{"compound": "ScTa3Ag4", "space_group": "I4mm", "method": "HSE12", "unit cell volume (16 atoms) [Å³]": 287.8}
{"compound": "ZrNbN2", "space_group": "P4/mmm", "method": "PBE", "unit cell volume (4 atoms) [Å³]": 45.78}